Calculated properties

## a-Ho₀.₇Ga₀.₃O₁.₅/4H-SiC insulator-semiconductor interface
r2SCAN with hybrid band edges results
remark: a learned potential made the glass; 4f levels left out
hole injection barrier: 2.341 eV

## amorphous Ta0.7In0.3O2.2 on GaN
r2SCAN with hybrid band edges results
remark: a learned potential made the glass
hole injection barrier: 1.259 eV

## Ta3Mo on amorphous HfO2
r2SCAN with HSE06 band edges results
remark: a learned potential made the glass; doubtful
p-SBH: 4.116 eV

## Ni₃Sn₄(20-1) (C2/m)/Bi₂Se₃(0001) (R-3m)
r2SCAN+rVV10 with HSE06 band edges results
remark: this method failed a lab check: a barrier's change between two metals on one substrate
p-SBH: 1.14 eV

## largely disordered Zr3Zn on amorphous HfO2
r2SCAN with HSE06 band edges results
remark: a learned potential made the glass; doubtful
p-SBH: 4.314 eV

## a-Be₀.₉Hf₀.₁O₁.₁/GaN insulator-semiconductor interface
r2SCAN with hybrid band edges results
remark: a learned potential made the glass
hole injection barrier: 1.853 eV

## interface between LaTa and a-Al₂O₃
r2SCAN with HSE06 band edges results
remark: a learned potential made the glass; doubtful
p-SBH: 4.983 eV

## a-Be₀.₈Ti₀.₂O₁.₀₃N₀.₁₁/GaN insulator-semiconductor interface
r2SCAN with hybrid band edges results
remark: a learned potential made the glass
hole injection barrier: 1.125 eV

## a-SiO₀.₈N₀.₈/GaN insulator-semiconductor interface
r2SCAN with hybrid band edges results
remark: a learned potential made the glass
hole injection barrier: 0.06 eV

## TaSi₂(0001) (P6₄22)/Bi₂Se₃(0001) (R-3m)
r2SCAN+rVV10 with HSE06 band edges results
remark: this method failed a lab check: a barrier's change between two metals on one substrate
p-SBH: 1.18 eV

## RuSr on amorphous Al2O3
r2SCAN with HSE06 band edges results
remark: a learned potential made the glass; doubtful
p-SBH: 5.148 eV

## a-Nb₀.₉B₀.₁O₂.₄/4H-SiC insulator-semiconductor interface
r2SCAN with hybrid band edges results
remark: a learned potential made the glass
hole injection barrier: 2.306 eV

## Sr on amorphous HfO2
r2SCAN with HSE06 band edges results
remark: a learned potential made the glass; doubtful
p-SBH: 4.67 eV

## interface between crystalline HfTi and a-ZrO₂, with 7 interfacial O atoms per nm²
r2SCAN with HSE06 band edges results
remark: a learned potential made the glass; doubtful
p-SBH: 4.271 eV

## interface between largely disordered CdW and a-HfSiO₄, with 4.5 interfacial O atoms per nm²
r2SCAN with HSE06 band edges results
remark: a learned potential made the glass; doubtful
p-SBH: 4.165 eV

## Ni3Be on amorphous Al2O3
r2SCAN with HSE06 band edges results
remark: a learned potential made the glass; doubtful
p-SBH: 3.889 eV